Simulation summary

Compound, Space group, Theory, Remark, Result
B1 PbS, -, DFT (PBEsol), -, cell volume V (8 atoms) 205.7 Å³; volume per atom 25.72 Å³
FeTl2F5, P4/mmm, r2SCAN meta-GGA, -, cell volume V 151.8 Å³; number of formula units Z 1; volume per atom 18.98 Å³
FeV2, P-3m1, r2SCAN meta-GGA, -, cell volume V (6 atoms) 71.49 Å³; volume per atom 11.92 Å³
Ga2NAs, R3m, DFT (PBEsol), -, "cell volume V (hexagonal axes, 12 atoms) 200.0 Å³; volume per atom 16.67 Å³"
TiZnN2, Pmc21, r2SCAN meta-GGA, -, cell volume V (8 atoms) 95.44 Å³
HgAg2GeTe4, I-42m, DFT (PBEsol), -, cell volume V 500.1 Å³; number of formula units Z 2
full-Heusler Pd2LiGe, -, PET-OMAD-S (machine-learned potential), -, cell volume V (Z = 4) 213.8 Å³
GaZnZr, F-43m, PET-OMat-S (machine-learned potential), -, cell volume V (Z = 4) 229.3 Å³; volume per atom 19.11 Å³
AuCuNa4, I422, r2SCAN meta-GGA, -, cell volume V 289.4 Å³; number of formula units Z 2; volume per atom 24.12 Å³
Ti3SnPb2O9, Cmmm, DFT (PBEsol), -, cell volume V (Z = 2) 360.0 Å³; volume per atom 12.00 Å³
2H-MoSe2, P63/mmc, r2SCAN meta-GGA, -, cell volume V 130.3 Å³; number of formula units Z 2
NiTiGeSi, Pmn21, SevenNet-0 (machine-learned potential), -, cell volume V 113.2 Å³; number of atoms in the cell 8
orthorhombic VLi3F6, -, r2SCAN+U, -, cell volume V 401.6 Å³; number of atoms in the cell 40; volume per atom 10.04 Å³
SnV, P213, vdW-DF3-opt2, -, cell volume V 141.1 Å³; number of formula units Z 4
Zn3PbSSe3, Cm, DFT-LDA, -, cell volume V 377.1 Å³; number of formula units Z 2
ordered In0.5Al0.25Ga0.25Sb0.25As0.75, Cm, SCAN+rVV10, -, cell volume V 427.4 Å³; number of atoms in the cell 16
GaScN2, P4/mmm, DFT (PBEsol), -, cell volume V 41.73 Å³; number of formula units Z 1
stannite Cu2CdSnSe4, I-42m, DFT (PBEsol), -, cell volume V (16 atoms) 384.0 Å³
BiMnSr2O6, Fm-3m, DFT (PBEsol), -, cell volume V (40 atoms) 524.5 Å³
SnPdS2, R-3m, WC, -, cell volume V (hexagonal axes) 222.9 Å³; number of formula units Z 3
SnPbPo2, R-3m, r2SCAN meta-GGA, -, cell volume V (hexagonal axes) 429.4 Å³; number of atoms in the cell 12
LiHf4S7, R3m, r2SCAN+rVV10, -, "cell volume V (hexagonal axes, 36 atoms) 710.3 Å³"
BiBr2I, C2/m, rev-vdW-DF2, -, cell volume V 615.5 Å³; number of formula units Z 4
ZnHgCd2Te4, Cm, PET-OMat-S (machine-learned potential), -, cell volume V 1062 Å³; number of formula units Z 4
ZrHfO3Te, Pmm2, DFT (PBE), doubtful: it relaxed to a cell whose proportions differ from the given one's by over 8%, cell volume V 121.9 Å³; number of formula units Z 1; volume per atom 20.32 Å³
Pt2YNaSb2, P63/mmc, r2SCAN meta-GGA, -, cell volume V 276.8 Å³; number of formula units Z 2
Ti9Zn2Hg2N8, P-3m1, r2SCAN meta-GGA, -, cell volume V 242.6 Å³; number of formula units Z 1; volume per atom 11.55 Å³
TiWC, P31m, DFT-LDA, -, cell volume V (9 atoms) 108.3 Å³
Ni2Nb2Y, I4/mmm, HSE06 hybrid DFT, -, cell volume V 176.8 Å³; number of formula units Z 2
BaPdInGa, R3m, SevenNet-l3i5 (machine-learned potential), -, cell volume V (hexagonal axes) 331.4 Å³; number of atoms in the cell 12; volume per atom 27.61 Å³
TaSiC2, P63mc, SevenNet-0 (machine-learned potential), -, cell volume V 97.87 Å³; number of formula units Z 2
GaTlPd4Nb2, Pmmm, r2SCAN meta-GGA, -, cell volume V (Z = 1) 131.2 Å³; volume per atom 16.40 Å³